{"compound": "BiTbI6", "space_group": "C2, monoclinic", "method": "r²SCAN+rVV10", "formation energy [eV/atom]": -1.06}
{"compound": "CuFrF3", "space_group": "P4/mbm, tetragonal", "method": "DFT-r2SCAN", "formation energy [eV/atom]": -2.30}
{"compound": "Hf2TiS5Se", "space_group": "Cm", "method": "DFT (LDA)", "remark": "doubtful: it includes the strain energy of another functional's geometry", "formation energy [eV/atom]": -1.54}
{"compound": "Pt3Hf5", "space_group": "P-4m2, tetragonal", "method": "PET-MAD-S 1.6 (machine-learned potential)", "formation energy [eV/atom]": -0.73}
{"compound": "MnLiCs2H6", "space_group": "P-3m1, trigonal", "method": "DFT-PBEsol", "formation energy [eV/atom]": -0.24}
{"compound": "Nb5Si3H", "space_group": "I4/mcm, tetragonal", "system": "spin polarisation off", "method": "DFT-r2SCAN", "formation energy [eV/atom]": -0.70}
{"compound": "W3Cu", "space_group": "Immm, orthorhombic", "method": "DFT-PBEsol", "formation energy [eV/atom]": 0.35}
{"compound": "Ga3Cd3V", "space_group": "R-3m, rhombohedral", "method": "PET-MAD-S 1.6 (machine-learned potential)", "formation energy [eV/atom]": 0.06}
{"compound": "Al2AgTi", "space_group": "P4/mmm, tetragonal", "method": "DFT-r2SCAN", "formation energy [eV/atom]": -0.30}
{"compound": "FeEuGe3", "space_group": "I4mm, tetragonal", "method": "DFT-HSE06", "remark": "doubtful", "formation energy [eV/atom]": -0.19}
{"compound": "Au6Ag2Si", "space_group": "P-62m, hexagonal", "method": "DFT-r2SCAN", "formation energy [eV/atom]": 0.02}
{"compound": "CeLaAsO2", "space_group": "I4mm, tetragonal", "method": "DFT-r2SCAN", "formation energy [eV/atom]": -2.97}
{"compound": "Al2Y6O", "space_group": "Fm-3m, cubic", "method": "DFT-PBEsol", "formation energy [eV/atom]": -0.85}
{"compound": "WKSbO6", "space_group": "Ima2, orthorhombic", "method": "DFT-r2SCAN", "formation energy [eV/atom]": -2.07}
{"compound": "AgZrSc2", "space_group": "P4/mmm, tetragonal", "method": "DFT-r2SCAN", "formation energy [eV/atom]": -0.12}
{"compound": "TaS4", "space_group": "C2/c, monoclinic", "method": "r²SCAN+rVV10", "formation energy [eV/atom]": -0.70}